Simulation summary

- Sc2TeS in R3m, +2% biaxial strain in the (11-20) plane: r2SCAN mean Fermi velocity 2.653 10⁵ m/s, energy relative to the unstrained cell 9.275 meV/atom, mean in-plane stress, positive in tension 3.418 GPa
- MgLaY in I4mm: BEEF-vdW mean Fermi velocity 2.057 10⁵ m/s
- Zn2InGa in P4/mmm: HSE06 (remark: doubtful) mean Fermi velocity 11.05 10⁵ m/s
- hcp Pt in P63/mmc: HSE06 mean Fermi velocity 5.617 10⁵ m/s